compound; symmetry; theory; remark; result
ordered Ge₀.₅Si₀.₅O₂; P2₁; PBE+D3; -; "unit cell volume 168.8 Å³; number of atoms in the cell 12"
La₄As₃; R3̄m; GGA-PBE; -; "unit cell volume (hexagonal axes) 681.0 Å³; number of atoms in the cell 21"
CsTiSeS₂; P1̄; GGA-PBEsol; -; cell volume (10 atoms) 302.7 Å³
CdInPS; R3m; r²SCAN; -; "unit cell volume (hexagonal axes, 12 atoms) 307.2 Å³; volume per atom 25.60 Å³"
cubic TiO₂; Fm3̄m; PET-OMat-S+D3(BJ) (machine-learned potential); -; "volume of the conventional unit cell 111.0 Å³; number of atoms in the cell 12; volume per atom 9.250 Å³"
Sc₃CuIn₂Al₃; P6̄2m; GGA-PBEsol; -; "unit cell volume 169.5 Å³; number of formula units Z 1"
BaIrPtO₆; P312; GGA-PBEsol; doubtful; unit cell volume (Z = 1) 135.3 Å³
BaSrF2I2; R-3m; GGA-PBEsol; -; "conventional cell volume (hexagonal axes) 568.6 Å³; number of atoms in the cell 18"